DFT results

* titanium niobium hydride TiNb3H8 in Pm-3m, no. 221: MS2 volume of the conventional unit cell (12 atoms) 91.13 Å³